Task: estimate the r2SCAN+rVV10 result for C18H14F4I2N2S2 (P-1).
Answer: field gradient Vzz (N) -6.33 ×10²¹ V/m², field gradient's asymmetry (N) 0.20, quadrupole coupling size (N) 3.13 MHz, highest NQR line (N) 2.51 MHz, field gradient Vzz (S) 16.4 ×10²¹ V/m² and field gradient's asymmetry (S) 0.73

Q: What does r2SCAN meta-GGA give for orthorhombic CuIrRhTi (#47)?
A: The field gradient Vzz (Ti) is 1.53 ×10²¹ V/m², the field gradient's asymmetry (Ti) is 0.91, the quadrupole coupling size (Ti) is 9.11 MHz, the highest NQR line (Ti) is 1.78 MHz, the field gradient Vzz (Rh) is -6.62 ×10²¹ V/m² and the field gradient's asymmetry (Rh) is 0.44.

Task: estimate the r2SCAN+rVV10 result for monoclinic TiAcRbSe$_{4}$ (#11).
Answer: field gradient Vzz (Rb) 1.42 ×10²¹ V/m², field gradient's asymmetry (Rb) 0.07, quadrupole coupling size (Rb) 4.58 MHz, highest NQR line (Rb) 2.29 MHz, field gradient Vzz (Ac) 17.4 ×10²¹ V/m² and field gradient's asymmetry (Ac) 0.61

Q: What does r2SCAN meta-GGA give for orthorhombic Zn$_{6}$MgCa$_{5}$ (#71)?
A: The field gradient Vzz (Mg) is 0.24 ×10²¹ V/m², the field gradient's asymmetry (Mg) is 0.12, the quadrupole coupling size (Mg) is 1.15 MHz and the highest NQR line (Mg) is 0.343 MHz.

Q: What does r2SCAN meta-GGA give for LaGd2Mg3Ir3 (Amm2)?
A: The field gradient Vzz (La) is -1.78 ×10²¹ V/m², the quadrupole coupling size (La) is 8.85 MHz, the highest NQR line (La) is 1.89 MHz, the field gradient Vzz (Gd) is -5.08 ×10²¹ V/m² and the field gradient's asymmetry (Gd) is 0.85.

Task: estimate the r2SCAN+U result for NiCo(TeO3)2 (C2).
Answer: field gradient Vzz (Ni) -0.87 ×10²¹ V/m², field gradient's asymmetry (Ni) 0.38, quadrupole coupling size (Ni) 3.39 MHz, highest NQR line (Ni) 1.74 MHz, field gradient Vzz (Co) -4.41 ×10²¹ V/m² and field gradient's asymmetry (Co) 0.83

Q: What does r2SCAN meta-GGA give for monoclinic TiAl$_{2}$Ca$_{3}$O$_{8}$ (#4)?
A: The field gradient Vzz (Ti) is 3.41 ×10²¹ V/m², the field gradient's asymmetry (Ti) is 0.41, the quadrupole coupling size (Ti) is 20.3 MHz and the highest NQR line (Ti) is 4.29 MHz.

Q: What does r2SCAN meta-GGA give for BaSc4In5 (P4/mmm)?
A: The field gradient Vzz (Ba) is -12.1 ×10²¹ V/m², the field gradient's asymmetry (Ba) is 0.00, the quadrupole coupling size (Ba) is 69.3 MHz and the highest NQR line (Ba) is 34.6 MHz.